Computed values

compound  symmetry  method  bulk modulus B [GPa]
Ag4Al  Immm  r²SCAN  107
ordered ZrGe₀.₅Si₀.₅Se  P4̄m2, tetragonal  r²SCAN  106
HfTaWMo  Cmm2, orthorhombic  PET-OMat-S (machine-learned potential)  188
LiY₂RuO₆  P2₁/c, monoclinic  MACE-MPA-0 (machine-learned potential)  120